Computed values

## monoclinic C19H13BF2N2O2 [Cc]
r2SCAN+rVV10 shifted to the HSE06 gap results
calculated E_onset − Eg: 0.02 eV
direct absorption edge (α = 10 μm⁻¹): 2.38 eV
α_dir(589 nm): 0.00 per μm
theoretical maximum power conversion efficiency of a 0.5 μm thick solar cell from direct absorption: 14.6 %

## monoclinic ordered InTe0.25Se0.5S0.25 [Cm]
rVV10 results
lowest zone-centre optic mode frequency (negative when imaginary): 37.02 cm⁻¹

## M'-YTaO4 [P2/c], missing Y atom, in the growth that favours it most
r2SCAN with HSE06 band edges results
formation energy (charge +3, Fermi level at VBM): 3.44 eV
formation energy (charge +2, Fermi level at VBM): 4.03 eV
formation energy (charge +1, Fermi level at VBM): 5.07 eV
formation energy (charge -1, Fermi level at VBM): 7.56 eV
formation energy (charge -2, Fermi level at VBM): 8.91 eV
formation energy (charge -3, Fermi level at VBM): 10.56 eV

## orthorhombic Pt6CuZn5 [Immm]
r2SCAN meta-GGA results
average net Bader charge per Pt atom: -0.63 e
average net Bader charge per Cu atom: 0.36 e
average net Bader charge per Zn atom: 0.68 e